DFT results

r2SCAN run on VRuRh intermetallic in P6₃/mmc, hexagonal finished: energy above the convex hull = 37 meV atom⁻¹, atomisation energy per atom = 5.79 eV per atom, DOS at E_F = 0.57 per eV per atom, bare linear specific-heat coefficient γ_b = 4.05 mJ/(mol K²), D_calc = 10.48 g/cm3
r2SCAN+rVV10 run on lead(II) oxide (PbO) in Pnma, orthorhombic finished: molar heat capacity at constant volume at 50 K = 17.2 J/(mol K), molar heat capacity at constant volume at 100 K = 28.0 J/(mol K), molar heat capacity at constant volume at 200 K = 40.0 J/(mol K), molar heat capacity at constant volume at 298 K = 44.6 J/(mol K), molar heat capacity at constant volume at 600 K = 48.4 J/(mol K), molar heat capacity at constant volume at 1000 K = 49.4 J/(mol K); vs expt.: PbO (red, P4/nmm): heat capacity = 10.94 cal/(mol K) (298 K)
r2SCAN run on W₂Ir₃Ga intermetallic in P4/mmm, tetragonal finished: energy above the convex hull = 12 meV atom⁻¹, atomisation energy per atom = 7.05 eV per atom, DOS at E_F = 0.31 per eV per atom, bare linear specific-heat coefficient γ_b = 4.32 mJ/(mol K²), D_calc = 19.33 g/cm3, E_form (SOC) = -0.339 eV per atom
r2SCAN+U run on rubidium cobalt osmium oxide (RbCoOs₂O₈) in C2/m, monoclinic finished: energy above the convex hull = 116 meV atom⁻¹, DOS at E_F = 0.35 per eV per atom, bare linear specific-heat coefficient γ_b = 9.8 mJ/(mol K²), D_calc = 5.46 g/cm3, E_form (SOC) = -1.269 eV per atom
PBEsol+DMFT run on cubic barium nickelate (BaNiO3), lattice fixed to that of SrNiO₃ finished: Sommerfeld coefficient γ = 5.930 mJ/(mol K²)
r2SCAN run on Mg4Rh5In in P4/mmm finished: energy above the convex hull = 19 meV atom⁻¹, atomisation energy per atom = 4.15 eV per atom, DOS at E_F = 0.41 per eV per atom, bare linear specific-heat coefficient γ_b = 9.8 mJ/(mol K²), D_calc = 7.98 g/cm3
PET-OMAD-S (machine-learned potential) run on indium monoselenide (InSe) in Pnnm, orthorhombic finished: average linear CTE at 300 K = 2.920 10⁻⁶/K, Grüneisen parameter at 300 K = 0.124, constant-pressure heat capacity at 300 K = 48.28 J/(mol K), entropy at 298.15 K = 85.70 J/(mol K); vs expt.: InSe (phase not stated): linear thermal expansion coefficient = 12.4 10⁻⁶/K (along c, 300 K), heat capacity = 49.75 J/(mol K) (298.15 K), standard entropy = 19.5 cal/(mol K) (298 K)
r2SCAN run on scandium indium nitride (Sc₂InN₃) in P3̄m1, trigonal finished: softest optical mode frequency at q = 0 (negative if unstable) = 124.3 cm^-1, average linear CTE at 300 K = 8.291 10⁻⁶/K, linear thermal expansion coefficient perpendicular to the c axis at 300 K = 8.088 10⁻⁶/K, c-axis coefficient of thermal expansion (CTE) at 300 K = 8.696 10⁻⁶/K, Grüneisen parameter at 300 K = 1.848, constant-pressure heat capacity at 300 K = 119.22 J/(mol K)
PBEsol+DMFT run on cobalt monoboride (CoB) in Pnma, orthorhombic, shear strain of +4.5% between the [100] and [010] directions finished: Sommerfeld coefficient γ = 0.608 mJ/(mol K²); vs expt.: unstrained CoB (Pnma): Sommerfeld coefficient = 0.66 mJ/(mol K²)
PBEsol+DMFT run on cobalt nitride (Co₈N) in Fm3̄m, cubic finished: Sommerfeld coefficient γ = 151.38 mJ/(mol K²)
r2SCAN run on CuMnHfSe4 in Imma finished: energy above the convex hull = 22 meV atom⁻¹, atomisation energy per atom = 4.35 eV per atom, DOS at E_F = 0.29 per eV per atom, bare linear specific-heat coefficient γ_b = 4.83 mJ/(mol K²), D_calc = 6.56 g/cm3, E_form (SOC) = -0.974 eV per atom
r2SCAN, harmonic, at constant volume run on Zn₂Be₃Si₅N₁₀ in I4̄, tetragonal finished: constant-volume heat capacity at 298 K (r2SCAN, harmonic approximation) = 278 J/(mol K)
r2SCAN run on Zr₃SiN in Cmcm, orthorhombic finished: energy above the convex hull = 0.0 meV atom⁻¹, atomisation energy per atom = 6.61 eV per atom, DOS at E_F = 0.43 per eV per atom, bare linear specific-heat coefficient γ_b = 5.05 mJ/(mol K²), D_calc = 6.31 g/cm3
r2SCAN run on Ba₉Pt₂Au₄ intermetallic in P3̄c1, trigonal finished: energy above the convex hull = 25 meV atom⁻¹, atomisation energy per atom = 3.59 eV per atom, DOS at E_F = 0.60 per eV per atom, bare linear specific-heat coefficient γ_b = 21.0 mJ/(mol K²), D_calc = 6.30 g/cm3, E_form (SOC) = -0.667 eV per atom
r2SCAN run on barium nickel boride (BaNi₆B₄) in P3̄m1, trigonal finished: energy above the convex hull = 59 meV atom⁻¹, atomisation energy per atom = 5.25 eV per atom, DOS at E_F = 0.51 per eV per atom, bare linear specific-heat coefficient γ_b = 13.3 mJ/(mol K²), D_calc = 6.53 g/cm3
r2SCAN+rVV10 run on Tl₂PtBr₂Cl₄ in I4/mmm, tetragonal finished: phonon entropy at 50 K = 99.9 J/(mol K), phonon entropy at 100 K = 195.3 J/(mol K), phonon entropy at 200 K = 324.0 J/(mol K), phonon entropy at 298 K = 406.8 J/(mol K), phonon entropy at 600 K = 559.8 J/(mol K), phonon entropy at 1000 K = 673.2 J/(mol K)